Computed values

Crystal & Symmetry & Functional & Remark & Net magnetic moment [μB per formula unit] \\
\hline
LaCoGe2 & Cmcm & r2SCAN & - & 0.00 \\
tetragonal Ba$_2$MnO$_2$Cl$_2$ & #139 & HSE06 & not the ground state & 5.00 \\
monoclinic RuI$_3$ (ruthenium(III) iodide) & #12 & PBEsol+SOC & - & 0.03 \\
monoclinic Ag$_3$ScZrTe$_5$ & #6 & r2SCAN+rVV10 & - & 0.00 \\
Li8MgGe & P-4m2 & PBE & - & 0.00 \\
hexagonal KW$_2$P$_3$ & #194 & PBE & - & 0.00 \\
rhombohedral ZnPtO$_3$ & #148 & HSE06 & - & 0.00 \\
tetragonal NaH$_4$BO$_4$ (sodium tetrahydroxyborate) & #88 & r2SCAN+rVV10 & - & 0.00 \\